Computed values

Li₃LuBr₆ (space group R3) / LDA (remark: doubtful: it includes the strain energy of another functional's geometry) / formation energy: -1.92 eV/atom
LiAgV₂O₄F₄ (space group P2/c), electron transport / HSE06 + SOC (remark: The electrons are so heavy that they may hop rather than move in bands, which the calculation assumes) / Seebeck coefficient at 300 K (doping 1e+18 per cm³): -830 μV/K / Seebeck coefficient at 300 K (doping 1e+19 per cm³): -632 μV/K / Seebeck coefficient at 300 K (doping 1e+20 per cm³): -433 μV/K / Seebeck coefficient at 300 K (doping 1e+21 per cm³): -235 μV/K
wolframite-type MgWO₄ / MS2 / isotropic shear modulus: 67.9 GPa / isotropic Young's modulus: 177 GPa / isotropic Poisson's ratio: 0.303 / elastic constant C11: 228 GPa / elastic constant C12: 103 GPa / elastic constant C13: 104 GPa
Y₆SiSe₂S₃ (space group C2/m) / r²SCAN / interband ε2 (0.5 eV): 54 / interband ε2 (0.75 eV): 22 / interband ε2 (1 eV): 8.1 / interband ε2 (1.25 eV): 3.8 / interband ε2 (1.5 eV): 2.5 / interband ε2 (2 eV): 2.7
MgGeO₃ (space group P2₁/m), +1.2% biaxial strain in the (001) plane / HSE06+D3 / longest distance from O to its first shell of neighbours: 1.782 Å / strain normal to the (001) plane: -1.367 %
ZrCu6Ga6 (space group Immm) / r²SCAN / absorption of a small sphere in water (400 to 700 nm): 11 μm²/μm³ / absorption of a small sphere in water (700 to 1350 nm): 4.7 μm²/μm³
MgPtSi (space group Pnma) / r²SCAN / colour CIELAB (L*): 80 / colour CIELAB (a*): 1 / colour CIELAB (b*): 17 / colour CIELAB (C*): 17
CaZn₁₃ (space group Fm3̄c) / r²SCAN / rms displacement along one axis at 298 K (Ca): 0.118 Å / rms displacement along one axis at 298 K (Zn): 0.096 Å
Ag₂W₂O₇ (space group P1̄), hole carriers / HSE06 + SOC / Seebeck coefficient at 300 K (doping 1e+18 per cm³): 661 μV/K / Seebeck coefficient at 300 K (doping 1e+19 per cm³): 463 μV/K / Seebeck coefficient at 300 K (doping 1e+20 per cm³): 268 μV/K / Seebeck coefficient at 300 K (doping 1e+21 per cm³): 90 μV/K
KCuS (space group Pnma), holes / r²SCAN + SOC / Seebeck coefficient at 600 K (doping 1e+18 per cm³): 729 μV/K / Seebeck coefficient at 600 K (doping 1e+19 per cm³): 530 μV/K / Seebeck coefficient at 600 K (doping 1e+20 per cm³): 331 μV/K / Seebeck coefficient at 600 K (doping 1e+21 per cm³): 121 μV/K
Ag₅Cu₃ (space group P2/m) / r²SCAN / bulk modulus: 117 GPa
SrAg4P2 (space group R-3m) / r²SCAN / formation energy: -0.34 eV/atom